crystal; space group; functional; magnetisation [T]; spin polarisation at Fermi level [%]
Mg3FeO6; R-3, rhombohedral; r2SCAN+U; 0.45; -100